With DFT-PBEsol, we obtain for NiRhSb2Te2 (P-1) a density of 8.29 g/cm³ and a states at Fermi level of 0.42 per eV per atom. Calculations on In2AlP2Sb (I-4m2) with DFT-PBEsol yield a density of 4.649 g/cm³, a mean distance to the nearest neighbour of 2.525 Å, a lattice constant a of 4.209 Å, a lattice constant c of 17.76 Å and a mean distance from the In site to its 4 nearest neighbours of 2.657 Å.